{"formula": "Cu2SSe3SnZn", "sg": "P1, No. 1", "xc": "r²SCAN with spin–orbit coupling", "remark": "The undoped crystal's own electrons and holes change the coefficient by 10 μV/K or more up to 10¹⁸ per cm³ at 300 K, up to 10¹⁹ at 600 K and up to 10²⁰ at 900 K, and the second set's often at heavier doping and lower temperature too. Those values, of which some even have their sign reversed, hang on the gap, and on giving electrons and holes the same relaxation time. r2SCAN usually makes a gap too narrow. HSE06 gives these bands a gap of 0.86 eV", "undoped σ/τ along the least conducting axis at 300 K [×10¹⁸ per Ω m s]": 0.037, "undoped σ/τ along the least conducting axis at 600 K [×10¹⁸ per Ω m s]": 0.51, "undoped σ/τ along the least conducting axis at 900 K [×10¹⁸ per Ω m s]": 1.5}
{"formula": "BaS2Te", "sg": "Imm2, No. 44", "xc": "r²SCAN with spin–orbit coupling", "remark": "The undoped crystal's own electrons and holes change the coefficient by 10 μV/K or more up to 10¹⁸ per cm³ at 900 K, and the second set's often at heavier doping and lower temperature too. Those values hang on the gap, and on giving electrons and holes the same relaxation time. r2SCAN usually makes a gap too narrow. HSE06 gives these bands a gap of 1.64 eV", "undoped conductivity σ divided by scattering time τ at 600 K [×10¹⁸ per Ω m s]": 0.00015, "undoped conductivity σ divided by scattering time τ at 900 K [×10¹⁸ per Ω m s]": 0.0090}
{"formula": "2H-AgInO2", "sg": "P63/mmc, No. 194", "xc": "r²SCAN with spin–orbit coupling", "remark": "The undoped crystal's own electrons and holes change the coefficient by 10 μV/K or more up to 10¹⁸ per cm³ at 600 K and up to 10¹⁹ at 900 K, and the second set's often at heavier doping and lower temperature too. Those values, of which some even have their sign reversed, hang on the gap, and on giving electrons and holes the same relaxation time. r2SCAN usually makes a gap too narrow. HSE06 gives these bands a gap of 1.64 eV", "undoped conductivity σ divided by scattering time τ at 600 K [×10¹⁸ per Ω m s]": 0.013, "undoped conductivity σ divided by scattering time τ at 900 K [×10¹⁸ per Ω m s]": 0.22}
{"formula": "Ga2GeTe", "sg": "I-42d, No. 122", "xc": "HSE06 with spin–orbit coupling", "σaa/τ at zero doping and T = 600 K [×10¹⁸ per Ω m s]": 0.00016, "σaa/τ at zero doping and T = 900 K [×10¹⁸ per Ω m s]": 0.011, "intrinsic c-axis conductivity per unit relaxation time (σc/τ) at T = 600 K [×10¹⁸ per Ω m s]": 0.00015, "intrinsic c-axis conductivity per unit relaxation time (σc/τ) at T = 900 K [×10¹⁸ per Ω m s]": 0.0099}
{"formula": "Ba2Bi2S5", "sg": "C2/m", "xc": "HSE06 with spin–orbit coupling", "undoped conductivity σ divided by scattering time τ at 600 K [×10¹⁸ per Ω m s]": 3.9e-05, "undoped conductivity σ divided by scattering time τ at 900 K [×10¹⁸ per Ω m s]": 0.0048}
{"formula": "potassium copper thorium sulfide K2Cu2ThS4", "sg": "C2/m, No. 12", "xc": "r²SCAN with spin–orbit coupling", "remark": "The undoped crystal's own electrons and holes change the coefficient by 10 μV/K or more up to 10¹⁸ per cm³ at 900 K, and the second set's often at heavier doping and lower temperature too. Those values hang on the gap, and on giving electrons and holes the same relaxation time. r2SCAN usually makes a gap too narrow. HSE06 gives these bands a gap of 1.95 eV", "undoped conductivity σ divided by scattering time τ at 600 K [×10¹⁸ per Ω m s]": 4.1e-05, "undoped conductivity σ divided by scattering time τ at 900 K [×10¹⁸ per Ω m s]": 0.0040}
{"formula": "S3Sb3Se", "sg": "P-1, No. 2", "xc": "HSE06 with spin–orbit coupling", "conductivity-to-relaxation-time ratio (undoped, most conductive direction, 300 K) [×10¹⁸ per Ω m s]": 400, "conductivity-to-relaxation-time ratio (undoped, most conductive direction, 600 K) [×10¹⁸ per Ω m s]": 400, "conductivity-to-relaxation-time ratio (undoped, most conductive direction, 900 K) [×10¹⁸ per Ω m s]": 400, "undoped electrical conductivity normalised by relaxation time τ (second principal axis, 300 K) [×10¹⁸ per Ω m s]": 25, "undoped electrical conductivity normalised by relaxation time τ (second principal axis, 600 K) [×10¹⁸ per Ω m s]": 25, "undoped electrical conductivity normalised by relaxation time τ (second principal axis, 900 K) [×10¹⁸ per Ω m s]": 25}
{"formula": "Ba2GeP2", "sg": "P21/c", "xc": "r²SCAN with spin–orbit coupling", "remark": "The undoped crystal's own electrons and holes change the coefficient by 10 μV/K or more up to 10¹⁸ per cm³ at 600 K and up to 10¹⁹ at 900 K, and the second set's often at heavier doping and lower temperature too. Those values, of which some even have their sign reversed, hang on the gap, and on giving electrons and holes the same relaxation time. r2SCAN usually makes a gap too narrow. HSE06 gives these bands a gap of 0.94 eV", "conductivity-to-relaxation-time ratio (undoped, most conductive direction, 600 K) [×10¹⁸ per Ω m s]": 0.015, "conductivity-to-relaxation-time ratio (undoped, most conductive direction, 900 K) [×10¹⁸ per Ω m s]": 0.26, "undoped electrical conductivity normalised by relaxation time τ (second principal axis, 600 K) [×10¹⁸ per Ω m s]": 0.0083, "undoped electrical conductivity normalised by relaxation time τ (second principal axis, 900 K) [×10¹⁸ per Ω m s]": 0.14, "undoped σ/τ along the least conducting axis at 600 K [×10¹⁸ per Ω m s]": 0.0065, "undoped σ/τ along the least conducting axis at 900 K [×10¹⁸ per Ω m s]": 0.092}